DFT results

| formula | symmetry | observed | method | remark | result |
|---|---|---|---|---|---|
| Cs2ZnSnTe4 | I-42m | - | PET-OMat-S (machine-learned potential) | - | shear modulus (Hill average) 7.68 GPa; Young's modulus (Hill average) 19.38 GPa; elastic constant C11 23.10 GPa; elastic constant C12 8.79 GPa; elastic constant C13 4.13 GPa; elastic constant C33 44.47 GPa |
| rhombohedral Cd5S3SeTe | R3m | - | Stillinger-Weber (force field) | - | shear modulus (Hill average) 32.40 GPa; Young's modulus (Hill average) 81.32 GPa; elastic constant C11 99.20 GPa; elastic constant C12 34.41 GPa; elastic constant C13 31.13 GPa; elastic constant C33 106.3 GPa |
| Zn2C2P3N | Cc | - | PET-OMAD-S (machine-learned potential) | - | shear modulus (Hill average) 13.37 GPa; Young's modulus (Hill average) 34.98 GPa; highest zone-centre vibration of the computed cell 1854 cm⁻¹; energy of mixing from ZnCN2 and ZnCP2 in the I-42d structure 16.35 meV/atom; Poisson's ratio (Hill average) 0.308; longitudinal speed of sound in a polycrystal 4.212 km/s |
| tetragonal ordered Ga0.25Al0.75N | I-42m | - | GGA-PBEsol | - | shear modulus (Hill average) 115.7 GPa; Young's modulus (Hill average) 290.5 GPa; elastic constant C11 283.6 GPa; elastic constant C12 155.8 GPa; elastic constant C13 155.5 GPa |
| tetragonal Ba3Ga2O6 | I4/mmm | - | SevenNet-l3i5+D3(BJ) (machine-learned potential) | - | shear modulus (Hill average) 45.35 GPa; Young's modulus (Hill average) 118.0 GPa; elastic constant C11 140.4 GPa; elastic constant C12 102.2 GPa; elastic constant C13 57.37 GPa; elastic constant C33 174.7 GPa |
| tetragonal Ti3Co4 | I4/mmm | - | SevenNet-l3i5 (machine-learned potential) | doubtful: it relaxed to a cell whose proportions differ from the given one's by over 8% | shear modulus (Hill average) 62.32 GPa; Young's modulus (Hill average) 171.2 GPa; elastic constant C11 272.6 GPa; elastic constant C12 193.8 GPa; elastic constant C13 197.9 GPa; elastic constant C33 302.6 GPa |
| monoclinic Pb2SrCaS4 | P2/m | - | PET-MAD-S 1.6 (machine-learned potential) | - | shear modulus (Hill average) 33.14 GPa; Young's modulus (Hill average) 82.71 GPa; Poisson's ratio (Hill average) 0.248; longitudinal speed of sound in a polycrystal 4.316 km/s; transverse speed of sound in a polycrystal 2.499 km/s; elastic Debye temperature 278.0 K |
| cubic PbO (lead monoxide) | Fm-3m | - | AM05 | - | shear modulus (Hill average) 40.49 GPa; Young's modulus (Hill average) 106.0 GPa; elastic constant C11 168.2 GPa; elastic constant C12 54.66 GPa; elastic constant C44 32.21 GPa; Poisson's ratio (Hill average) 0.309 |
| monoclinic Pt4Pd5Au3 | Cm | - | EAM (force field) | - | shear modulus (Hill average) 47.15 GPa; Young's modulus (Hill average) 131.7 GPa; highest zone-centre vibration of the computed cell 199.2 cm⁻¹; energy of mixing from PtPd2 and PtAu2 in the P-3m1 structure -10.75 meV/atom; Poisson's ratio (Hill average) 0.397; longitudinal speed of sound in a polycrystal 3.997 km/s |
| monoclinic SrInClBr2 | P21/m | - | GGA-PBEsol | - | shear modulus (Hill average) 6.73 GPa; Young's modulus (Hill average) 17.33 GPa; Poisson's ratio (Hill average) 0.288; longitudinal speed of sound in a polycrystal 2.352 km/s; transverse speed of sound in a polycrystal 1.284 km/s |
| trigonal BaMgBiH | P3m1 | - | MACE-MPA-0 (machine-learned potential) | - | shear modulus (Hill average) 18.93 GPa; Young's modulus (Hill average) 46.58 GPa; elastic constant C11 65.99 GPa; elastic constant C12 25.31 GPa; elastic constant C13 16.13 GPa; elastic constant C33 32.10 GPa |
| monoclinic Ba4Cd2BiAs3 | Cm | - | MACE-MPA-0 (machine-learned potential) | - | shear modulus (Hill average) 14.73 GPa; Young's modulus (Hill average) 37.81 GPa; highest zone-centre vibration of the computed cell 143.0 cm⁻¹; energy of mixing from Ba2CdBi2 and Ba2CdAs2 in the Cmc21 structure 6.916 meV/atom; Poisson's ratio (Hill average) 0.283; longitudinal speed of sound in a polycrystal 2.935 km/s |
| hexagonal NaBeN | P63/mmc | - | MACE-MPA-0 (machine-learned potential) | - | shear modulus (Hill average) 60.53 GPa; Young's modulus (Hill average) 149.5 GPa; elastic constant C11 261.8 GPa; elastic constant C12 73.81 GPa; elastic constant C13 22.02 GPa; elastic constant C33 141.4 GPa |
| trigonal Al3NP2 | P3m1 | - | WC | - | shear modulus (Hill average) 47.32 GPa; Young's modulus (Hill average) 123.1 GPa; elastic constant C11 162.3 GPa; elastic constant C12 69.08 GPa; elastic constant C13 59.91 GPa; elastic constant C33 231.6 GPa |
| rock-salt PbSe | Fm-3m | shear modulus 25.3 GPa (300 K, from measured sound speeds, ultrasonic pulse-echo), Young's modulus 64.8 GPa, C11 124 GPa (300 K), C12 19.3 GPa (rock salt, 298 K), C44 15.53 GPa (cubic, single crystal, 298 K), Poisson's ratio 0.27 (polycrystal, PECS sintered) | GGA-PBEsol | - | shear modulus (Hill average) 30.30 GPa; Young's modulus (Hill average) 76.54 GPa; elastic constant C11 138.3 GPa; elastic constant C12 11.52 GPa; elastic constant C44 17.56 GPa; Poisson's ratio (Hill average) 0.263 |
| tetragonal SmB5C | P4mm | - | SevenNet-l3i5 (machine-learned potential) | - | shear modulus (Hill average) 59.79 GPa; Young's modulus (Hill average) 160.0 GPa; elastic constant C11 328.3 GPa; elastic constant C12 62.14 GPa; elastic constant C13 81.07 GPa; elastic constant C33 382.4 GPa |